Computed values

formula	symmetry	functional	result
In3GaAl3As7	R3m	PET-MAD-S 1.6 (machine-learned potential)	conventional cell volume (hexagonal axes, 42 atoms) 1058 Å³
KGeOsO5	C2/c	r²SCAN	conventional cell volume (32 atoms) 417.9 Å³